Calculated properties

r2SCAN+rVV10 gives Sn4Te4SeS (space group P2/m) a unit cell volume (10 atoms) of 292.5 Å³ and a volume per atom of 29.25 Å³.
r²SCAN predicts that KLaGeS4 (space group P21) has a unit cell volume (Z = 2) of 380.1 Å³.
LAK predicts that Ti2CrN3 (space group I4/mmm) has a unit cell volume (12 atoms) of 115.8 Å³.
r2SCAN+D3(BJ) gives Ta2W2O11 (space group R-3m) a unit cell volume (hexagonal axes) of 694.9 Å³ and a number of formula units Z of 3.
r2SCAN+rVV10 gives KAuBr4 (space group I4/mcm) a unit cell volume of 779.0 Å³ and a number of atoms in the cell of 24.
HSE12s predicts that Sr3CaBr8 (space group I4/mmm) has a unit cell volume of 789.3 Å³ and a number of formula units Z of 2.
r²SCAN predicts that Cu8Ga7RuO16 (space group P1) has a unit cell volume of 374.1 Å³ and a number of atoms in the cell of 32.
r²SCAN predicts that Ac4O2S3F2 (space group P-3m1) has a unit cell volume (11 atoms) of 240.5 Å³.
r²SCAN gives TbPd4Cd3 (space group P4/mmm) a unit cell volume of 143.5 Å³ and a number of formula units Z of 1.
r²SCAN gives LiAlW7Si13N28 (space group R3) a unit cell volume (hexagonal axes) of 1630 Å³ and a number of formula units Z of 3.
r2SCAN+rVV10 predicts that FeVTe4 (space group Pmn21) has a unit cell volume (24 atoms) of 598.1 Å³.
PBEsol gives Cu4MgHgSn2Se4Te4 (space group Amm2) a unit cell volume of 850.9 Å³ and a number of formula units Z of 2.
CHGNet 0.3.0 (machine-learned potential) gives CuCr2IO6 (space group R3) a unit cell volume (hexagonal axes, Z = 3) of 344.2 Å³.
SCAN+rVV10 gives LaCN2F (space group P21/m) a unit cell volume of 132.2 Å³ and a number of formula units Z of 2.
r2SCAN+rVV10 gives AgMgBeAlTe4 (space group Pc) a unit cell volume of 461.0 Å³ and a number of formula units Z of 2.
r²SCAN gives CaPt3O4 (space group Pm-3n) a unit cell volume (16 atoms) of 195.4 Å³.
HSE06 gives CrB-type ScSi (space group Cmcm) a unit cell volume of 143.7 Å³ and a number of atoms in the cell of 8.
PBE predicts that ZrSi (space group Cmmm) has a unit cell volume (4 atoms) of 72.88 Å³.
r2SCAN+rVV10 gives TiMoAlC (space group P-3m1) a unit cell volume of 107.2 Å³ and a number of atoms in the cell of 8.
HSE06 gives AlTaO4 (aluminium tantalate) (space group Pbcn) a unit cell volume of 239.3 Å³ and a number of atoms in the cell of 24.
r²SCAN predicts that Si12C11 (space group C222) has a unit cell volume (92 atoms) of 993.6 Å³.
PET-OMat-S (machine-learned potential) predicts that Ni6BSi2 (space group P-62m) has a unit cell volume (9 atoms) of 92.41 Å³ and a volume per atom of 10.27 Å³.
r²SCAN gives HfZr3N4 (space group Cmmm) a unit cell volume of 191.2 Å³, a number of formula units Z of 2 and a volume per atom of 11.95 Å³.
r²SCAN gives CoNiCuAl3 (space group P3m1) a unit cell volume of 71.66 Å³, a number of formula units Z of 1 and a volume per atom of 11.94 Å³.
r²SCAN gives W2Be (space group I4/mcm) a unit cell volume (Z = 4) of 156.4 Å³ and a volume per atom of 13.03 Å³.
r2SCAN+rVV10 predicts that CuTiS2 (space group P21/m) has a unit cell volume of 132.1 Å³ and a number of atoms in the cell of 8.
rVV10 predicts that C12H8O2S (space group C2/c) has a unit cell volume (92 atoms) of 945.7 Å³.
r2SCAN+rVV10 predicts that Rb2PbInCl5 (space group Cmc21) has a unit cell volume of 1140 Å³ and a number of formula units Z of 4.
HSE06 predicts that Zn2InSbO6 (space group R3) has a unit cell volume (hexagonal axes, Z = 3) of 342.0 Å³.
PBEsol gives ZnO (zinc(II) oxide) (space group R3m) a unit cell volume (hexagonal axes, 24 atoms) of 284.4 Å³.
BEEF-vdW gives RuNi3Cu4 (space group Cmm2) (remark: doubtful) a unit cell volume (16 atoms) of 193.3 Å³.
PBEsol gives B5P2AsSb2 (space group R3m) a unit cell volume (hexagonal axes) of 868.8 Å³ and a number of formula units Z of 6.